Simulation summary

With HSE06+SOC, we obtain for mobile holes (h⁺) in ZnGaAlTe3Se (#1) a Seebeck coefficient S at T = 300 K and doping concentration 1e+18 cm⁻³ of 407 uV/K, a Seebeck coefficient S at T = 300 K and doping concentration 1e+19 cm⁻³ of 222 uV/K, a Seebeck coefficient S at T = 300 K and doping concentration 1e+20 cm⁻³ of 103 uV/K and a Seebeck coefficient S at T = 300 K and doping concentration 1e+21 cm⁻³ of 45 uV/K.